Crystal, Space group, Theory, Result
Zr4RhAg, P4/mmm, DFT (r2SCAN), "electrons per atom (filled shells, Zr 4d) 3.0; band centre from the Fermi level (filled shells, Zr 4d) -1.65 eV; electrons per atom (filled shells, Rh 4d) 8.3; band centre from the Fermi level (filled shells, Rh 4d) -3.05 eV; electrons per atom (filled shells, Ag 4d) 9.7; band centre from the Fermi level (filled shells, Ag 4d) -5.32 eV"
SrMgNiGa, R3m, DFT (r2SCAN), "electrons per atom (filled shells, Ni 3d) 9.0; band centre from the Fermi level (filled shells, Ni 3d) -1.61 eV; electrons per atom (filled shells, Ga 4s) 1.6; band centre from the Fermi level (filled shells, Ga 4s) -6.53 eV; electrons per atom (filled shells, Ga 4p) 3.2; band centre from the Fermi level (filled shells, Ga 4p) -2.30 eV"
CrSnSe2, P21/m, r²SCAN+rVV10, "electrons per atom (filled shells, Cr 3d) 4.8; band centre from the Fermi level (filled shells, Cr 3d) -2.26 eV; electrons per atom (filled shells, Sn 5s) 1.8; band centre from the Fermi level (filled shells, Sn 5s) -6.41 eV; electrons per atom (filled shells, Sn 5p) 2.1; electrons per atom (filled shells, Se 4p) 4.5"
honeycomb layered Na3Co2SbO6, -, r²SCAN+U, "electrons per atom (filled shells, O 2p) 5.2; band centre from the valence band top (filled shells, O 2p) -3.08 eV"
LaCeH4, P4/mmm, DFT (r2SCAN), "electrons per atom (filled shells, Ce 4f) 1.1; band centre from the Fermi level (filled shells, Ce 4f) -0.51 eV; electrons per atom (filled shells, H 1s) 1.1; band centre from the Fermi level (filled shells, H 1s) -4.29 eV"
IrSbTe, Pca21, DFT (r2SCAN), "electrons per atom (filled shells, Ir 5d) 8.1; band centre from the valence band top (filled shells, Ir 5d) -2.51 eV; electrons per atom (filled shells, Sb 5s) 1.7; band centre from the valence band top (filled shells, Sb 5s) -9.18 eV; electrons per atom (filled shells, Sb 5p) 3.2; band centre from the valence band top (filled shells, Sb 5p) -3.21 eV"
Ba3Al3Si2, Cmcm, DFT (r2SCAN), "electrons per atom (filled shells, Ba 5p) 6.0; band centre from the Fermi level (filled shells, Ba 5p) -13.94 eV; electrons per atom (filled shells, Al 3p) 2.6; band centre from the Fermi level (filled shells, Al 3p) -2.44 eV; electrons per atom (filled shells, Si 3p) 3.5; band centre from the Fermi level (filled shells, Si 3p) -2.48 eV"
Fe5Co3, P4/mmm, DFT (r2SCAN), "electrons per atom (filled shells, Fe 3d) 6.7; band centre from the Fermi level (filled shells, Fe 3d) -2.91 eV; electrons per atom (filled shells, Co 3d) 7.8; band centre from the Fermi level (filled shells, Co 3d) -2.71 eV"
TlCrBr2F, P4/mmm, r²SCAN+U+rVV10, "electrons per atom (filled shells, Tl 6s) 1.9; band centre from the Fermi level (filled shells, Tl 6s) -5.41 eV; electrons per atom (filled shells, Tl 6p) 0.7; band centre from the Fermi level (filled shells, Tl 6p) -4.45 eV; electrons per atom (filled shells, Cr 3d) 4.4; band centre from the Fermi level (filled shells, Cr 3d) -2.75 eV"
NiTcO5, C2/c, r²SCAN+U, "electrons per atom (filled shells, Ni 3d) 8.1; band centre from the valence band top (filled shells, Ni 3d) -3.33 eV; electrons per atom (filled shells, Tc 4d) 4.2; band centre from the valence band top (filled shells, Tc 4d) -6.18 eV; electrons per atom (filled shells, O 2p) 4.7; band centre from the valence band top (filled shells, O 2p) -3.68 eV"
Rb2RuTa3O12, R-3m, DFT (r2SCAN), "electrons per atom (filled shells, Rb 4p) 6.0; band centre from the valence band top (filled shells, Rb 4p) -9.61 eV; electrons per atom (filled shells, Ru 4d) 5.3; band centre from the valence band top (filled shells, Ru 4d) -5.53 eV; electrons per atom (filled shells, Ta 5d) 2.3; band centre from the valence band top (filled shells, Ta 5d) -3.92 eV"
YCoSn, P-62m, DFT (r2SCAN), "electrons per atom (filled shells, Sn 5p) 3.0; band centre from the Fermi level (filled shells, Sn 5p) -2.71 eV"
AgNI, P21/c, r²SCAN+rVV10, "electrons per atom (filled shells, Ag 4d) 9.9; band centre from the valence band top (filled shells, Ag 4d) -3.34 eV; electrons per atom (filled shells, N 2p) 3.0; band centre from the valence band top (filled shells, N 2p) -6.03 eV; electrons per atom (filled shells, I 5p) 5.4; band centre from the valence band top (filled shells, I 5p) -2.17 eV"
Ba8Bi5I, I-4, r²SCAN+rVV10, "electrons per atom (filled shells, I 5p) 5.7; band centre from the valence band top (filled shells, I 5p) -4.45 eV"
Pd2AgB, R3m, DFT (r2SCAN), "electrons per atom (filled shells, Pd 4d) 9.2; band centre from the Fermi level (filled shells, Pd 4d) -3.79 eV; electrons per atom (filled shells, Ag 4d) 9.9; band centre from the Fermi level (filled shells, Ag 4d) -4.28 eV; electrons per atom (filled shells, B 2p) 2.3; band centre from the Fermi level (filled shells, B 2p) -5.06 eV"
PdPtBr6, P-31m, r²SCAN+rVV10, "electrons per atom (filled shells, Pd 4d) 8.8; band centre from the valence band top (filled shells, Pd 4d) -2.50 eV; electrons per atom (filled shells, Pt 5d) 8.3; band centre from the valence band top (filled shells, Pt 5d) -4.21 eV; electrons per atom (filled shells, Br 4p) 5.2; band centre from the valence band top (filled shells, Br 4p) -2.69 eV"
Li2UPuN4, I-4m2, DFT (r2SCAN), "electrons per atom (filled shells, Pu 5f) 4.9; band centre from the valence band top (filled shells, Pu 5f) -1.30 eV; electrons per atom (filled shells, N 2p) 3.8; band centre from the valence band top (filled shells, N 2p) -2.67 eV"
RaNpO3, Imma, r²SCAN+U, "electrons per atom (filled shells, Np 6d) 1.6; band centre from the valence band top (filled shells, Np 6d) -3.82 eV; electrons per atom (filled shells, Np 5f) 3.8; band centre from the valence band top (filled shells, Np 5f) -0.86 eV; electrons per atom (filled shells, O 2p) 4.9; band centre from the valence band top (filled shells, O 2p) -2.98 eV"
ordered Ba0.625Sr0.375, Cmmm, DFT (r2SCAN), "electrons per atom (filled shells, Ba 5p) 6.0; band centre from the Fermi level (filled shells, Ba 5p) -14.65 eV"
BaMgPdGa, R3m, DFT (r2SCAN), "electrons per atom (filled shells, Ga 4p) 3.0; band centre from the Fermi level (filled shells, Ga 4p) -2.12 eV"
cubic Sc2O3, Ia-3, DFT (r2SCAN), "electrons per atom (filled shells, Sc 3d) 1.2; band centre from the valence band top (filled shells, Sc 3d) -2.30 eV; electrons per atom (filled shells, O 2p) 5.0; band centre from the valence band top (filled shells, O 2p) -1.81 eV"
WRh2Pd4, C2/m, DFT (r2SCAN), "electrons per atom (filled shells, W 5d) 4.6; band centre from the Fermi level (filled shells, W 5d) -3.44 eV; electrons per atom (filled shells, Rh 4d) 8.2; band centre from the Fermi level (filled shells, Rh 4d) -2.85 eV; electrons per atom (filled shells, Pd 4d) 9.2; band centre from the Fermi level (filled shells, Pd 4d) -3.19 eV"
NbRh3Zn2, Cmmm, DFT (r2SCAN), "electrons per atom (filled shells, Nb 4d) 4.1; band centre from the Fermi level (filled shells, Nb 4d) -3.77 eV; electrons per atom (filled shells, Rh 4d) 8.5; band centre from the Fermi level (filled shells, Rh 4d) -3.10 eV; electrons per atom (filled shells, Zn 3d) 10; band centre from the Fermi level (filled shells, Zn 3d) -7.43 eV"
InGa2I3, I4/mmm, r²SCAN+rVV10, "electrons per atom (filled shells, I 5p) 5.1; band centre from the valence band top (filled shells, I 5p) -3.20 eV"
ScNi9Sn2, P4/mmm, DFT (r2SCAN), "electrons per atom (filled shells, Sn 5p) 3.0; band centre from the Fermi level (filled shells, Sn 5p) -4.60 eV"
Ir2CuGe, Fm-3m, DFT (r2SCAN), "electrons per atom (filled shells, Ge 4p) 2.8; band centre from the Fermi level (filled shells, Ge 4p) -5.52 eV"
Rb2PdCl2F4, I4/mmm, DFT (r2SCAN), "electrons per atom (filled shells, F 2p) 5.6; band centre from the valence band top (filled shells, F 2p) -2.66 eV"
Zr2Ni4ZnAl, P-3m1, DFT (r2SCAN), "electrons per atom (filled shells, Zr 4d) 3.2; band centre from the Fermi level (filled shells, Zr 4d) -2.46 eV; electrons per atom (filled shells, Ni 3d) 8.9; band centre from the Fermi level (filled shells, Ni 3d) -2.10 eV; electrons per atom (filled shells, Zn 3d) 9.9; band centre from the Fermi level (filled shells, Zn 3d) -7.30 eV"
K2Li2NpS4, C2/m, DFT (r2SCAN), "electrons per atom (filled shells, K 3p) 6.0; band centre from the valence band top (filled shells, K 3p) -13.67 eV; electrons per atom (filled shells, Np 6d) 2.3; electrons per atom (filled shells, Np 5f) 3.9; band centre from the valence band top (filled shells, Np 5f) -0.90 eV; electrons per atom (filled shells, S 3p) 4.9"
Ac2In(SH)S4, Cmc21, DFT (r2SCAN), "electrons per atom (filled shells, In 5s) 0.9; band centre from the valence band top (filled shells, In 5s) -5.98 eV; electrons per atom (filled shells, In 5p) 1.5; electrons per atom (filled shells, Ac 6d) 1.7; electrons per atom (filled shells, Ac 5f) 0.5; band centre from the valence band top (filled shells, Ac 5f) -2.70 eV"
Mn2C, Pbcn, DFT (r2SCAN), "electrons per atom (filled shells, Mn 3d) 5.6; band centre from the Fermi level (filled shells, Mn 3d) -2.53 eV; electrons per atom (filled shells, C 2p) 3.5; band centre from the Fermi level (filled shells, C 2p) -5.07 eV"
Rb2PbHg2Se4, C2/m, r²SCAN+rVV10, "electrons per atom (filled shells, Rb 4p) 6.0; band centre from the valence band top (filled shells, Rb 4p) -10.94 eV; electrons per atom (filled shells, Pb 6s) 2.0; band centre from the valence band top (filled shells, Pb 6s) -7.09 eV; electrons per atom (filled shells, Pb 6p) 1.7; electrons per atom (filled shells, Hg 5d) 10"